| formula | symmetry | system | method | work function φ [eV] |
|---|---|---|---|---|
| Co3Fe2Mn (11-20) | P-3m1 | - | r2SCAN | 4.8 |
| GaNiPdMn (100) | I-4m2 | thickness t = 5.7 Å | HISS | 4.2 |
| Mn2Y2B2C (100) | C2/m | terminated by half a layer of Y, with C beneath | r2SCAN | 3.2 |
| Zr2RhAu6 | C2/m | (010) surface, 7.7 Å film | r2SCAN+SOC | 4.5 |
| La2PTe (10-17) | R-3m | - | r2SCAN | 3.1 |
| PdBi | P63/mmc | (21-30) surface | r2SCAN | 4.3 |
| Y5Mg24 | I-43m | (100) surface, ending in 2 Mg over 2 Y | r2SCAN | 3.5 |
| Hf6Fe5Ni | Immm | (001) surface, 19.8 Å film | HISS | 4.3 |
| C14 zirconium dialuminide (10-11) | - | terminated by half a layer of Zr, with 2 Al beneath | r2SCAN | 4.0 |
| ZrAl3-type Pd3Mn (001) | - | MnPd-terminated, with 2 Pd beneath | r2SCAN | 4.5 |
| Fe4Mo (101) | I4/mmm | thickness t = 8.4 Å | PBEsol | 4.3 |
| GaCoY (10-10) | P-62m | thickness t = 6.0 Å | HSE06 | 3.1 |